Simulation summary

When hcp Tm (space group P63/mmc) is calculated with r²SCAN, the N(EF) is 0.85 per eV per atom.
We ran r2SCAN0 on inverse spinel NFO (space group Imma) and found that its unit-cell edge length a is 5.895 Å, its unit cell dimension b is 5.867 Å and its lattice parameter c is 8.281 Å.
We ran HSE on Ba2O6PaTl (space group C2/m) and found that its computed Eg (direct) is 4.12 eV, its computed band-gap energy (incl. SOC) is 3.67 eV and its computed minimum vertical band gap in the presence of SOC is 3.94 eV.
We ran r2SCAN+rVV10 on Cl4CsHgLi (space group P2_1/m) and found that its convex hull distance ΔE_hull is 63 meV/atom, its crystal binding energy relative to isolated atoms is 2.82 eV/atom, its mass density is 4.04 g/cm3 and its energy of formation including the spin-orbit interaction is -1.617 eV/atom.